Computed values

cubic MgRh2Si in Fm-3m, cubic by r2SCAN+D3(BJ) -> unit-cell volume (16 atoms) 207.4 Å³
InGa3O3N2 in P63mc by r2SCAN -> unit-cell volume 207.2 Å³, number of atoms in the cell 18
tetragonal Zr2TiPt in P4/mmm, tetragonal by r2SCAN -> unit-cell volume 77.48 Å³, number of atoms in the cell 4
monoclinic BiScSnO5 in C2/c, monoclinic by r2SCAN+rVV10 -> unit-cell volume 835.8 Å³, number of formula units Z 8, volume per atom 13.06 Å³
Heusler TiCu2In by HSE06 -> unit-cell volume (Z = 4) 240.9 Å³
triclinic MgBi4O8 in P-1, triclinic by HSE06 -> unit-cell volume 198.4 Å³, number of atoms in the cell 13
hexagonal RhAl in P63/mmc, hexagonal by PBE -> unit-cell volume 57.41 Å³, number of formula units Z 2
CeScSi in I4/mmm by PBEsol -> unit-cell volume 271.1 Å³, number of formula units Z 4